First-principles data

| formula | symmetry | functional | remark | net magnetic moment [μB/formula unit] |
|---|---|---|---|---|
| C15 YFe2 | Fd-3m | r²SCAN | - | 3.70 |
| orthorhombic Ga3AsSe3 | Pmm2 | r2SCAN+rVV10 | - | 0.00 |
| Mn6Zn2BN | P4/mmm | GGA-PBE | another spin order may be lower | 13.89 |
| LaMnFeSn2 | I-4m2 | HSE03 | not the ground state | 7.10 |